First-principles data

crystal, symmetry, method, result
LaCrO4 (lanthanum chromate(V)), I41/amd, DFT-r2SCAN, unit-cell volume (Z = 4) 359.8 Å³
CaAl4, I4/mmm, DFT-r2SCAN, volume of the conventional unit cell (Z = 2) 210.4 Å³
Ga2BiBr, P-6m2, DFT (LDA), unit cell volume (8 atoms) 231.6 Å³
NbTaTi6Si8, Pmm2, DFT-r2SCAN, unit-cell volume 236.7 Å³; number of atoms in the cell 16
Rh2In3, P-3m1, DFT (LDA), volume of the unit cell (5 atoms) 92.09 Å³
K2LiAlF6, P-3m1, DFT-r2SCAN, cell volume (30 atoms) 366.0 Å³
KBaAs, P63/mmc, optB86b-vdW, volume of the unit cell (6 atoms) 194.8 Å³; volume per atom 32.47 Å³
SeO2 (selenium dioxide), Pmc21, PET-OMAD-S+D3(BJ) (machine-learned potential), unit-cell volume 162.0 Å³; number of atoms in the cell 12
IrSnS4, P2/m, rVV10, unit-cell volume 121.3 Å³; number of formula units Z 1
Cs2Pt3Se4, Fmmm, DFT-PBEsol, cell volume (36 atoms) 1036 Å³
Ac6PuO12, R-3, DFT-r2SCAN, unit cell volume (hexagonal axes) 1039 Å³; number of atoms in the cell 57; volume per atom 18.23 Å³
Cr3Si-type V3Ge, -, DFT (LDA), unit cell volume 101.5 Å³; number of formula units Z 2
Mn2OF3, Cmcm, r²SCAN+U, unit cell volume 577.9 Å³; number of atoms in the cell 48
Co3GaC, Pm-3m, AM05, unit cell volume (5 atoms) 49.85 Å³
SrCaAgZn, F-43m, DFT-r2SCAN, unit cell volume 434.6 Å³; number of atoms in the cell 16
CrBiO3, Pm-3m, N12, unit cell volume (Z = 1) 55.72 Å³
In2AlAs2Sb, Imm2, PET-OMAD-S (machine-learned potential), volume of the conventional unit cell (12 atoms) 340.7 Å³; volume per atom 28.39 Å³
C15 NbCo2, -, PET-MAD-S 1.6 (machine-learned potential), volume of the unit cell (Z = 8) 296.6 Å³
Y2MgBi, P4/mmm, r²SCAN+rVV10, cell volume (4 atoms) 109.8 Å³; volume per atom 27.44 Å³
Mo2SnN, R3m, DFT-r2SCAN, "conventional cell volume (hexagonal axes, 12 atoms) 177.8 Å³"
ThSi2-type yttrium disilicide, -, GAM, unit-cell volume (Z = 4) 208.4 Å³
Cs2BeO2, I4/mmm, MACE-MPA-0 (machine-learned potential), volume of the conventional unit cell 257.6 Å³; number of formula units Z 2; volume per atom 25.76 Å³
IrO2, R-3m, r²SCAN+D3(BJ), unit cell volume (hexagonal axes) 106.3 Å³; number of atoms in the cell 9; volume per atom 11.81 Å³
ordered Hf0.5Zr0.5RuBi, P-4m2, DFT-PBEsol, volume of the unit cell (6 atoms) 129.3 Å³; volume per atom 21.55 Å³